ordered ZnI0.5Cl1.5 in Pmm2 was studied in r²SCAN+rVV10, where its mean Bader charge on zinc atoms equals 1.09 e, its mean Bader charge on iodine atoms equals -0.38 e and its mean Bader charge on chlorine atoms equals -0.60 e. Within DFT-r2SCAN, Ca2GeSi2 in C2/m is found to have a mean Bader charge on calcium atoms of 1.35 e, a mean Bader charge on germanium atoms of -0.92 e and a mean Bader charge on silicon atoms of -0.89 e. Within HSE06 + SOC, MgHgCd2Se4 in I-42m is found to have a σ/τ (undoped, 900 K) of 0.00050 ×10¹⁸ per Ω m s. Within DFT-r2SCAN, MnPt3O6 in Cmmm is found to have a shortest Pt–O distance of 1.98 Å and a shortest Mn–O distance of 2.20 Å. chalcopyrite BeSiAs2 in I-42d was studied in DFT-r2SCAN, where its K0 equals 84 GPa. beta-Mn-type Pd3Ag2S was studied in DFT-r2SCAN, where its interband contribution to ε2 at 3 eV equals 12 and its interband contribution to ε2 at 5 eV equals 7.5. Experiment gives unstrained Fe3Ge (cubic, Pm-3m) a saturation moment per atom of 1.65 μB. Within DFT (LDA), Fe3Ge in Pm-3m (+0.8% isotropic strain within the (001) plane) is found to have a net spin moment of 1.6 μ_B/atom. GdIn3 in Pm-3m was studied in DFT-r2SCAN, where its orbital-resolved DOS at EF for Gd 5d (eV⁻¹ per Gd atom) equals 0.53, its orbital-resolved DOS at EF for Gd 4f (eV⁻¹ per Gd atom) equals 0.083, its orbital-resolved DOS at EF for In 5s (eV⁻¹ per In atom) equals 0.12 and its orbital-resolved DOS at EF for In 5p (eV⁻¹ per In atom) equals 0.26. A (100)-oriented surface of ZrSnO3 in I4/m was studied in DFT-r2SCAN (remark: perhaps lowered by a distortion), where its γ_surf equals 0.3 J/m2. Within DFT-r2SCAN, LaVOSe2 in C2/m is found to have a d(log moment)/d(log volume) of 0.31 and an inverse volume compressibility of 95.3 GPa. Within DFT-r2SCAN, CuTaS3 in Pnma (at 600 kelvin) is found to have an a-axis κph within one 100 nm crystallite of 1.0 W/m-K, a single-grain lattice thermal conductivity κl (b axis, 100 nm grain) of 4.7 W/m-K and a lattice thermal conductivity along the c axis within a single 100 nm grain of 1.0 W/m-K. Within r²SCAN+rVV10 with HSE06 band edges, a V_N center in ThNBr (thorium nitride bromide) in P4/nmm (remark: further charges may be stable) is found to have a zero-phonon line energy E_ZPL for capture of a hole by the defect with charge +1 of 2.18 eV and a mean phonon energy Eph for capture of a hole by the +1 charge state of 44 meV. A V_Sn center in Ba13Sn8Si6As22 in I-42m was studied in r²SCAN+rVV10 with HSE06 band edges, where its number of unpaired electrons in the +2 charge state equals 0.00, its number of unpaired electrons in the +1 charge state equals 1, its number of unpaired electrons in the 0 charge state equals 0.00 and its number of unpaired electrons in the -2 charge state equals 0.00. Within SevenNet-l3i5+D3(BJ) (machine-learned potential), Ba2IrZnO6 in Fm-3m (remark: not the ground state) is found to have a shear modulus (VRH average) of 46.09 GPa, a Young's modulus (Voigt–Reuss–Hill average) of 123.5 GPa, a second-order elastic constant C11 of 162.4 GPa, a second-order elastic constant C12 of 111.1 GPa, a second-order elastic constant C44 of 68.25 GPa and a Poisson's ratio νH in the Hill approximation of 0.340. Within HSE06 + SOC, SrLa2Ta2N6 in I4/mmm is found to have a thermopower S (undoped, a direction, 600 K) of -149 uV/K and a thermopower S (undoped, a direction, 900 K) of -127 uV/K. Within DFT-r2SCAN, MgCr2Pd8 in C2/m is found to have a n(Cr 3d) per atom summed over filled states of 4.8, an occupied Cr 3d band center relative to the Fermi level of -1.81 eV, a n(Pd 4d) per atom summed over filled states of 9.4 and an occupied Pd 4d band center relative to the Fermi level of -2.73 eV. Within r²SCAN+rVV10, Cs3Y2BiTe6 in C2/m is found to have an E_above_hull of 4 meV/atom, a crystal binding energy relative to isolated atoms of 3.74 eV atom⁻¹, a mass per unit volume of 5.44 g/cm3 and an E_form (SOC) of -1.332 eV atom⁻¹. A (010)-oriented surface of HgCd2S3 in Cmc2_1 (terminated by HgCd2S3 over HgCd2S3, from the bulk band edges) was studied in DFT-HSE06, where its conduction band minimum below the vacuum level equals 4.9 eV. VS (vanadium monosulfide) in P6_3/mmc was studied in DFT-r2SCAN, where its net spin moment equals 0.0 μ_B/atom. CoSbO4 in P2/c was studied in r²SCAN+U, where its cell volume per atom equals 12 Å³ per atom. YGaSiGe in P4/mmm was studied in DFT-HSE06, where its formation energy from the elements equals -0.4 eV atom⁻¹. BaNiO3 (barium nickelate) in P6_3mc (+1.5% strain applied along the [11-20] axis) was studied in HSE06+BSE, where its photon energy of the first optically allowed exciton resonance equals 2.856 eV. Cu-site Tm in kesterite-type Cu2MgSnSe4 (Wyckoff position 2c at (0, 0.5, 0.25), growth conditions giving the defect its lowest formation energy) was studied in r²SCAN with HSE06 band edges (remark: further charges may be stable), where its ΔEf(q = +2) with the Fermi energy at the VBM equals 0.91 eV. Within r²SCAN+rVV10, Ni4GaGe in Pmc21 is found to have a net spin moment of 0.0 μ_B/atom.